Computed values

Cd1 Pb1 Se4 Sn2 in #12
functional: PET-OMat-S (machine-learned potential)
lowest zone-center optical phonon frequency (negative if imaginary): 24.63 cm-1

La2Cu4InGe3 in P-4m2
functional: r²SCAN
reflectance at 450 nm: 47 %
reflectance at 550 nm: 50 %
reflectance at 633 nm: 50 %
reflectance at 650 nm: 49 %

Sr3In3Sn in C2/m
functional: r²SCAN
Fermi-level density of states g(E_F) in the presence of SOC: 0.42 per eV per atom

O6 W1 Y2 in #13
functional: r²SCAN
vibrational frequency with the highest IR intensity: 352 cm-1
infrared intensity I_IR of the strongest IR-active phonon: 1538 km/mol
ΣI_IR: 9761 km/mol
wavenumber of the highest-lying longitudinal polar phonon: 857 cm-1

La2 S2 Te1 in #71
functional: PET-OMat-S (machine-learned potential)
average volume per atom: 36 Å³ per atom

La2MoO6 in I41/acd
functional: r²SCAN
gravimetric heat capacity (T = 300 K): 0.383 J/g·K

Cu1 In1 Mg1 Ti1 in #99
functional: r²SCAN
plasma energy ħω_p: 4.10 eV
RMS Fermi velocity: 5.22 ×10⁵ m/s
resistivity–mean free path product (ρλ): 16.5 ×10⁻¹⁶ Ω m²
smallest intraband plasma frequency: 3.40 eV
ω_p,max: 4.41 eV
resistivity scaling figure of merit ρλ for the best axis: 14.5 ×10⁻¹⁶ Ω m²

Cu4 Sb1 Sn1 in #216
functional: r²SCAN
DOS at the Fermi level: 0.28 per eV per atom

Al1 Ru2 Sc1 in #123
functional: r²SCAN
formation enthalpy: -0.6 eV atom⁻¹

Co1 Er1 Ga1(1 0 1) surface in #62
functional: r²SCAN
remark: on (101), N next to Er, H to Co and Er
E_a(NH3* dissociation, r2SCAN): 0.74 eV
r2SCAN energy of NH3 fragments coadsorbed on neighboring sites: -1.85 eV
transition-state (TS) energy for NH3 splitting at the r2SCAN level: -0.327 eV

Sr3Ir in Cmcm
functional: optB86b-vdW
calculated energy gap: 0.0 eV

Co1 Ni3 Si4 in #6
functional: r2SCAN+DMFT at 600 K with a fixed double counting
magnetic-ion PDOS normalized to the total DOS at the poorer DMFT gap edge (0 when the gap is absent or determined by a wide band): 0.00 %

LiCa6Ni5N6 in Pmmm, double counting: fixed, bands: pbesol, kelvin: 300
functional: PBEsol+DMFT at 300 K with a fixed double counting
magnetic-ion PDOS normalized to the total DOS at the poorer DMFT gap edge (0 when the gap is absent or determined by a wide band): 0.00 %

Ag2 Ga1 Zn1 in #119
functional: HSE03
calculated energy gap: 0.0 eV

Fe2 Ni1 W1 in #119
functional: r²SCAN
V_zz(W): 4.34 ×10²¹ V/m²
asymmetry parameter of the electric field gradient at W: 0.00
V_zz(Ni): -1.02 ×10²¹ V/m²
asymmetry parameter of the electric field gradient at Ni: 0.00
unsigned quadrupole coupling constant (QCC) of Ni: 4.01 MHz
position of the highest-frequency peak in the nickel NQR spectrum: 2.00 MHz

Cd2 O4 Rb3 in #12
functional: HSE06
calculated direct band gap: 0.33 eV

Bi2 Cd1 Sr2 in #36, on the lattice of Sr2MgBi2
functional: TASK
calculated energy gap: 0.9 eV

Ag1 Ca1 Sb1 Te3 in #11, Te self-interstitial
functional: r2SCAN+rVV10 with HSE06 band edges
emission FWHM at 300 K for electron capture in charge state +1: 0.24 eV

Br8 Pa1 Sr1 Tl2 in #10
functional: r2SCAN+rVV10 shifted to the HSE06 gap
photon energy at which the direct absorption coefficient reaches 1 μm⁻¹: 4.62 eV
calculated absorption onset relative to the band gap: 1.35 eV
photon energy at which the direct absorption coefficient reaches 10 μm⁻¹: 6.02 eV
direct absorption coefficient at 589 nm: 0.00 per μm
ideal solar cell efficiency for a 0.5 μm thick absorber with direct absorption only: 0.2 %

Cl4 H2 O2 Rb2 Se1 in #36, n-type carriers
functional: HSE06 + SOC
thermopower at 600 K for a doping level of 1e+18 cm⁻³: -706 μV/K
thermopower at 600 K for a doping level of 1e+19 cm⁻³: -507 μV/K
thermopower at 600 K for a doping level of 1e+20 cm⁻³: -310 μV/K
thermopower at 600 K for a doping level of 1e+21 cm⁻³: -120 μV/K

C1 Cr1 Hf1 in #156
functional: PBEsol
formation enthalpy: -0.3 eV atom⁻¹

Al4 Hf1 Ni15 in #123
functional: r²SCAN
elastic shear modulus: 100 GPa
Young's modulus E: 258 GPa
Poisson's ratio: 0.29
mass density: 8.58 g/cm³
bulk modulus (K): 201 GPa
universal anisotropy: 1.0

Ag1 Bi2 in #12
functional: r2SCAN+rVV10
volume-normalized absorption cross section of a small nanosphere in water (400–700 nm): 17 μm²/μm³
volume-normalized absorption cross section of a small nanosphere in water (700–1350 nm): 3.3 μm²/μm³

F8 Hg1 Li1 Mg2 in #65
functional: r²SCAN
formation enthalpy: -2.8 eV atom⁻¹